Calculated properties

PBEsol predicts that NaSrAs [F-43m] has a conventional cell volume of 364.8 Å³ and a number of formula units Z of 4.